Task: estimate the DFT (r2SCAN) result for WGaInO6 (P-31c, trigonal).
Answer: gap slope with pressure 15.2 meV/GPa, computed gap slope with log volume -2.69 eV, computed least direct gap slope with log volume -2.18 eV and hydrostatic bulk modulus 177 GPa

Q: What does r²SCAN+rVV10 give for AgNO2 (Imm2, orthorhombic)?
A: The gap slope with pressure is -106 meV/GPa, the computed gap slope with log volume is 3.94 eV, the computed least direct gap slope with log volume is 4.36 eV and the hydrostatic bulk modulus is 37.3 GPa.

Task: estimate the r²SCAN+rVV10 result for CaK6I8 (Fm-3m, cubic).
Answer: gap slope with pressure 193 meV/GPa, computed gap slope with log volume -2.32 eV, computed least direct gap slope with log volume -2.32 eV and hydrostatic bulk modulus 12.1 GPa

Task: estimate the DFT (r2SCAN) result for Er2S3 (Pnma, orthorhombic) (remark: 4f levels left out).
Answer: gap slope with pressure -41.7 meV/GPa, computed gap slope with log volume 3.63 eV, computed least direct gap slope with log volume 3.63 eV and hydrostatic bulk modulus 87.2 GPa

Q: What does DFT (r2SCAN) give for LiK2BO3 (C2, monoclinic)?
A: The gap slope with pressure is 142 meV/GPa, the computed gap slope with log volume is -6.73 eV, the computed least direct gap slope with log volume is -6.66 eV and the hydrostatic bulk modulus is 47.5 GPa.

Task: estimate the DFT (r2SCAN) result for SrAl4O7 (C2/c).
Answer: gap slope with pressure 48.7 meV/GPa, computed gap slope with log volume -5.52 eV, computed least direct gap slope with log volume -5.52 eV and hydrostatic bulk modulus 113 GPa

Task: estimate the DFT (r2SCAN) result for WAl2Sr3O9 (P-3m1, trigonal).
Answer: gap slope with pressure -7.4 meV/GPa, computed gap slope with log volume 1.31 eV, computed least direct gap slope with log volume 1.30 eV and hydrostatic bulk modulus 176 GPa

Task: estimate the DFT (r2SCAN) result for NbP4O12 (C2/c, monoclinic).
Answer: gap slope with pressure 23.4 meV/GPa, computed gap slope with log volume -0.63 eV, computed least direct gap slope with log volume -0.58 eV, log moment slope with log volume -0.09 and hydrostatic bulk modulus 27.1 GPa

Task: estimate the r²SCAN+rVV10 result for SnTl4S4 (P2_1/c, monoclinic).
Answer: gap slope with pressure -102 meV/GPa, computed gap slope with log volume 2.58 eV, computed least direct gap slope with log volume 2.75 eV and hydrostatic bulk modulus 25.2 GPa

Q: What does DFT (r2SCAN) give for YK3F6 (P2_1/c, monoclinic)?
A: The gap slope with pressure is 135 meV/GPa, the computed gap slope with log volume is -4.60 eV, the computed least direct gap slope with log volume is -5.18 eV and the hydrostatic bulk modulus is 34.0 GPa.

Q: What does DFT (r2SCAN) give for TlInS2 (R-3m)?
A: The gap slope with pressure is -48.5 meV/GPa, the computed gap slope with log volume is 2.62 eV, the computed least direct gap slope with log volume is -2.08 eV and the hydrostatic bulk modulus is 54.1 GPa.

Task: estimate the r²SCAN+U result for paraelectric hexagonal MnYO3 (P6_3/mmc, hexagonal).
Answer: gap slope with pressure 8.9 meV/GPa, computed gap slope with log volume -1.52 eV, computed least direct gap slope with log volume -2.18 eV, log moment slope with log volume 0.29 and hydrostatic bulk modulus 171 GPa